formula & space group & experiment & method & result \\
\hline
w-BN & P63mc & linear thermal expansion coefficient = 2.7 10⁻⁶/K (wurtzite (w-BN)), linear thermal expansion coefficient = 2.3 10⁻⁶/K (wurtzite, in the basal plane, 300 K), linear thermal expansion coefficient = 2.7 10⁻⁶/K (wurtzite, along c, 300 K), heat capacity = 16.45 J/(mol K) (w-BN, wurtzite, 298.15 K, adiabatic calorimetry) & DFT-PBEsol & min. optical phonon freq. at Γ (imag. as negative) 468.1 cm-1; directionally averaged linear coefficient of thermal expansion (CTE) at 300 K 1.642 ppm/°C; CTE perpendicular to c at 300 K 1.627 ppm/°C; linear expansion coefficient α$_{∥c}$ at 300 K 1.672 ppm/°C; Grüneisen γ(300 K) 0.828; heat capacity at constant pressure (300 K) 16.348 J/(mol K) \\
indium aluminum phosphide In$_{2}$AlP$_{3}$ & I$\bar{4}$m2 & - & DFT-PBEsol & min. optical phonon freq. at Γ (imag. as negative) 63.32 cm-1; directionally averaged linear coefficient of thermal expansion (CTE) at 300 K 3.930 ppm/°C; Grüneisen γ(300 K) 0.556; heat capacity at constant pressure (300 K) 132.30 J/(mol K); third-law entropy at 298.15 K 171.54 J/(mol K) \\
hafnium palladium silicide HfPdSi & Pnma & - & DFT-PBEsol & min. optical phonon freq. at Γ (imag. as negative) 104.5 cm-1; directionally averaged linear coefficient of thermal expansion (CTE) at 300 K 7.912 ppm/°C; Grüneisen γ(300 K) 1.848; heat capacity at constant pressure (300 K) 68.82 J/(mol K); third-law entropy at 298.15 K 89.31 J/(mol K) \\
InGa2AlAs4 & P-4m2 & - & DFT-PBEsol & min. optical phonon freq. at Γ (imag. as negative) 50.82 cm-1; directionally averaged linear coefficient of thermal expansion (CTE) at 300 K 5.407 ppm/°C; Grüneisen γ(300 K) 0.671; heat capacity at constant pressure (300 K) 185.60 J/(mol K); third-law entropy at 298.15 K 266.64 J/(mol K) \\